Simulation summary

At the the Bethe-Salpeter equation (on r2SCAN's bands, from HSE06's gap) level, hexagonal AgScO2 (space group P6_3/mmc) (gap: HSE06) shows an E_opt (lowest bright exciton, band gap from HSE06) of 4.07 eV.